Ta2Si (ditantalum silicide) [I4/mcm], at 300 K by r²SCAN => median mean free path of heat-carrying phonons 120 nm, median v_g (heat carriers) 2.0 km s⁻¹, κ-weighted median phonon relaxation time 70 ps
ScSbTe3 [R3m] by r²SCAN+rVV10 => bulk modulus K 33 GPa
YAlC [Cmcm] by r²SCAN+rVV10 => single-layer thickness (outermost atoms, center to center) 4.00 Å, bulk layer spacing d 5.70 Å, closest interlayer contact distance 2.99 Å
spinel Er2MgSe4, Mg vacancy defect, in the growth that favours it most by r²SCAN+rVV10 with HSE06 band edges => defect formation energy at mid-gap 1.14 eV
ThBi [Pm-3m] by r²SCAN+rVV10 => shear modulus G 37.9 GPa, E-modulus 97.5 GPa, negative ratio of transverse to axial strain 0.29, theoretical density 12 g/cm^3, bulk modulus of elasticity 76.5 GPa, universal elastic anisotropy index 0.24
Th2Se5 [Pbcn] by r²SCAN shifted to the HSE06 gap => computed onset–gap separation (E_onset − E_gap) 0.06 eV, direct absorption onset at α = 10 μm⁻¹ 1.45 eV, photovoltaic efficiency limit of a 0.5 μm film from direct optical transitions 31.4 %
AgTiVO5 [P-1] by r²SCAN => mean atomic volume 12 Å3/atom
CaMg2Zn9 [R-3m] by r²SCAN => size of the Mg NMR quadrupolar coupling C_Q 0.492 MHz, highest nuclear quadrupole resonance frequency of magnesium 0.148 MHz
pyrochlore lutetium dititanate, negative charge carriers (e⁻) by r²SCAN+SOC => peak τ-scaled power factor σS²/τ at 300 K 8.1 ×10¹⁰ W/(m K² s), peak τ-scaled power factor σS²/τ at 600 K 23 ×10¹⁰ W/(m K² s), peak τ-scaled power factor σS²/τ at 900 K 32 ×10¹⁰ W/(m K² s)
C6H8CdN10O2 [Fdd2] by r²SCAN+rVV10 => formation enthalpy -0.2 eV per atom
K2NHS2O6 (dipotassium imidodisulfonate) [C2/c] by r²SCAN => EFG V_zz (K) -1.23 ×10²¹ V/m², asymmetry parameter of the electric field gradient at K 0.52, size of the K NMR quadrupolar coupling C_Q 1.79 MHz, highest nuclear quadrupole resonance frequency of potassium 0.934 MHz, EFG V_zz (N) -12.4 ×10²¹ V/m², asymmetry parameter of the electric field gradient at N 0.26
RbInCl2F2 [P4/mmm] by r²SCAN+rVV10 => distance to the convex hull 19 meV atom⁻¹, cohesive energy of the solid 3.70 eV per atom, theoretical density 3.58 g/cm^3
a-Al0.8Si0.2O0.97N0.42/4H-SiC gate stack by r²SCAN with hybrid band edges (remark: a learned potential made the glass) => VBO (4H-SiC − Al0.8Si0.2O0.97N0.42) 1.518 eV
Na2Se·5H2O [Cmcm] by r²SCAN+rVV10 => distance to the convex hull 0.0 meV atom⁻¹, cohesive energy of the solid 3.49 eV per atom, theoretical density 1.99 g/cm^3
CHF3 [P6_3], at 8 GPa by LDA => mean atomic volume 8 Å3/atom
InAs(110) [F-43m]/CuInTe2(110) [I-42d] heterointerface by r²SCAN+rVV10 with dielectric-dependent hybrid r²SCAN band edges => VBO (InAs − CuInTe2) -0.32 eV
Nd4GaSbS9 [Aea2] by r²SCAN => electron effective mass 1.90 m_e
C12H6N4O2S2 [P2_1/c] by r²SCAN+SOC => band gap E_g including spin-orbit coupling (r2SCAN) 2.12 eV
NiScGaO4 [Imma] by r²SCAN+U and HSE06 => high-frequency dielectric constant 3.99, vibrational part of the static dielectric constant 7.42, refraction index 2.00, Δn 0.038, normal-incidence reflectance below the band gap 0.111, electronic polarizability 9.02 Å³ per formula unit
aragonite CaCO3 [Pnma], Na on Ca's site by r²SCAN with HSE06 band edges (remark: further charges may be stable) => ZPL position for electron capture by a center of charge 0 4.67 eV, structural relaxation energy after a defect of charge 0 captures an electron 1.25 eV, ⟨ħω⟩ (e⁻ capture, initial q = 0) 72 meV, lower limit of the Huang-Rhys parameter for electron capture at q = 0 17.4, classical ΔE_b for nonradiative electron capture at charge 0 2.35 eV, PL peak position for radiative electron capture by the 0 charge state 3.42 eV
Ti-ended 211 MAX-structured Ti2AlC(0001)–CuPd(110) interface by r²SCAN+rVV10 (remark: this method failed its lab check) => W_sep 4.77 J/m2, work of adhesion (capped at twice the metal surface energy) 3.90 J/m2, angle of contact 0 °
L21 Co2FeAl, -1.2% uniaxial strain along [001] by LDA => net spin moment 1.2 μB/atom [expt.: unstrained Co2FeAl (L2_1, Fm-3m): saturation moment per atom = 1.32 μB (4 K)]
K2Mg[B6O7(OH)6]2·4H2O [P-1] by r²SCAN => first-order pressure coefficient of the electronic gap 178 meV/GPa, computed band gap volume deformation potential -3.97 eV, computed logarithmic volume derivative of the minimum direct bandgap -3.97 eV, bulk modulus of elasticity 22.3 GPa
TlBiGeS3 [P2_1/m] by r²SCAN+rVV10 shifted to the HSE06 gap => refractive index at 589 nm at 6° to the c axis 3.87, index of refraction at 589 nm approximately perpendicular to the bc-plane 4.11, refractive index for 589 nm light polarised parallel to the b-axis 4.61